Calculated properties

Task: estimate the r2SCAN meta-GGA result for CoTi2Zr2 [C2/m].
Answer: abs. cross section per particle volume (small sphere in water, 400–700 nm) 13 μm²/μm³ and abs. cross section per particle volume (small sphere in water, 700–1350 nm) 4.1 μm²/μm³

Q: What does r2SCAN meta-GGA give for Zr2Co [Immm]?
A: The abs. cross section per particle volume (small sphere in water, 400–700 nm) is 12 μm²/μm³ and the abs. cross section per particle volume (small sphere in water, 700–1350 nm) is 4.3 μm²/μm³.

Q: What does r2SCAN meta-GGA give for Ag7MgZn5 [Imm2]?
A: The abs. cross section per particle volume (small sphere in water, 400–700 nm) is 12 μm²/μm³ and the abs. cross section per particle volume (small sphere in water, 700–1350 nm) is 3.2 μm²/μm³.

Task: estimate the r2SCAN meta-GGA result for η-Cu3OTi3.
Answer: abs. cross section per particle volume (small sphere in water, 400–700 nm) 16 μm²/μm³ and abs. cross section per particle volume (small sphere in water, 700–1350 nm) 5.5 μm²/μm³

Task: estimate the r²SCAN+rVV10 result for BaPSc [P4/nmm].
Answer: abs. cross section per particle volume (small sphere in water, 400–700 nm) 14 μm²/μm³ and abs. cross section per particle volume (small sphere in water, 700–1350 nm) 13 μm²/μm³

Task: estimate the r2SCAN meta-GGA result for B2Ni3Sc [Imma].
Answer: abs. cross section per particle volume (small sphere in water, 400–700 nm) 16 μm²/μm³ and abs. cross section per particle volume (small sphere in water, 700–1350 nm) 6.0 μm²/μm³

Task: estimate the r2SCAN meta-GGA result for SrAu6In4 [P-6].
Answer: abs. cross section per particle volume (small sphere in water, 400–700 nm) 20 μm²/μm³ and abs. cross section per particle volume (small sphere in water, 700–1350 nm) 2.8 μm²/μm³

Task: estimate the r2SCAN meta-GGA result for GeMg5Pt4 [P4/mmm].
Answer: abs. cross section per particle volume (small sphere in water, 400–700 nm) 19 μm²/μm³ and abs. cross section per particle volume (small sphere in water, 700–1350 nm) 2.4 μm²/μm³